Ra2BaTiO5 (Ima2) / r2SCAN / ρ: 7.12 g/cm^3 / energy above the convex hull of competing phases: -7 meV per atom / atomisation energy per atom: 5.75 eV per atom
KAuTe2 (Pmmm) / r2SCAN / ρ: 5.54 g/cm^3 / energy above the convex hull of competing phases: 55 meV per atom / atomisation energy per atom: 2.76 eV per atom / electronic density of states at the Fermi level N(E$_{F}$): 0.23 per eV per atom
SnTe$_{2}$S$_{6}$ (Pa$\bar{3}$, No. 205) / r2SCAN+rVV10 / ρ: 3.74 g/cm^3 / energy above the convex hull of competing phases: 149 meV per atom / atomisation energy per atom: 3.02 eV per atom
ScHf$_{3}$C$_{4}$ (Pm$\bar{3}$m, No. 221) / r2SCAN / ρ: 10.44 g/cm^3 / energy above the convex hull of competing phases: 49 meV per atom / atomisation energy per atom: 7.61 eV per atom / electronic density of states at the Fermi level N(E$_{F}$): 0.27 per eV per atom
SrRh$_{5}$ (P6/mmm, No. 191), spin polarisation off / r2SCAN / ρ: 9.61 g/cm^3 / atomisation energy per atom: 4.88 eV per atom / electronic density of states at the Fermi level N(E$_{F}$): 1.28 per eV per atom
Na$_{4}$SnO$_{3}$ (P$\bar{1}$, No. 2) / PBE / ρ: 2.98 g/cm^3 / energy above the convex hull of competing phases: 14 meV per atom / atomisation energy per atom: 3.48 eV per atom
Ba$_{2}$CdAs$_{2}$ (Ibam, No. 72) / r2SCAN+rVV10 / ρ: 5.52 g/cm^3 / atomisation energy per atom: 3.51 eV per atom
CaH2 (Cmce) / PBE / ρ: 1.84 g/cm^3 / atomisation energy per atom: 2.61 eV per atom / electronic density of states at the Fermi level N(E$_{F}$): 0.01 per eV per atom [experimental value: CaH2 (Pnma): cohesive energy 2.75 eV per atom; CaH2 (orthorhombic, Pnma): density 1.9 g/cm³ (calculated from unit cell)]